First-principles data

Crystal & Space group & Theory & Remark & Result \\
\hline
AgTa2F12 & P-1 & r²SCAN+rVV10 & - & unit cell volume 208.8 Å³; number of formula units Z 1 \\
NbSnSSe3 & P3m1 & rVV10 & - & volume of the unit cell 142.0 Å³; number of atoms in the cell 6 \\
ZrCo2 & Fd-3m & PBEsol & - & volume of the conventional unit cell (Z = 8) 314.8 Å³ \\
γ-Si3N4 & - & vdW-DF-cx & - & unit cell volume 468.2 Å³; number of formula units Z 8 \\
SrAu5 & P6/mmm & PBEsol & doubtful: the k-mesh, or the interpolation on it, may be too coarse & unit cell volume (Z = 1) 123.7 Å³ \\
GeCuPF & P4/mmm & PET-MAD-S 1.6 (machine-learned potential) & - & volume of the unit cell (Z = 1) 59.44 Å³ \\
MgTi2O4 & R3m & r2SCAN & - & unit cell volume (hexagonal axes, 42 atoms) 457.4 Å³; volume per atom 10.89 Å³ \\
CoNiAl2 & P4/mmm & LDA & - & unit cell volume (4 atoms) 44.29 Å³ \\